Computed values

TaLaB₄ (space group No. 191) by DFT-r2SCAN -> bulk modulus 205 GPa
moissanite-6H (SiC) by DFT-r2SCAN -> lattice constant a 3.078 Å, lattice constant c 15.10 Å, density 3.225 g/cm³, mean distance to the nearest neighbour 1.885 Å, shortest distance from Si to its first shell of neighbours 1.884 Å, longest distance from Si to its first shell of neighbours 1.893 Å; vs observed: a = 3.073, c = 15.079 Å (6H), density 3.21 g/cm³ (6H)
Zn₂CuPt₃ (space group No. 123) by DFT-r2SCAN -> mean interband ε2 from 800 to 2500 nm 18
Sr6SbS4 (space group Cmcm) by r2SCAN+rVV10 -> energy above hull 46 meV/atom, cohesive energy 4.49 eV/atom, density 3.86 g/cm³, formation energy with spin-orbit coupling -2.061 eV/atom
CrBeNd₃S₇ (space group No. 173), for T = 300 K by DFT-r2SCAN -> cubic forces at classical thermal displacements percent of harmonic 18, four phonon percent of heat carrying phonons scattering 4, tunnelling percent of conductivity 8
NiCu₃Cl₈ (space group No. 12) by r2SCAN+U+rVV10 -> field gradient Vzz (Ni) 6.25 ×10²¹ V/m², field gradient's asymmetry (Ni) 0.07, quadrupole coupling size (Ni) 24.5 MHz, highest NQR line (Ni) 12.3 MHz
Ru₂Ta (space group No. 62) by DFT-r2SCAN -> volume 15 Å³/atom
TiZr₂S₆ (space group No. 12), for T = 300 K by r2SCAN+rVV10 -> lattice thermal conductivity 4.3 W/(m K), isotopically pure lattice thermal conductivity 4.3 W/(m K), lattice thermal conductivity in 100 nm grains 2.7 W/(m K), lattice thermal diffusivity 2.5 mm²/s, isochoric heat capacity 1.71 MJ/(m³ K), heat capacity weighted anharmonic linewidth percent of frequency 7.1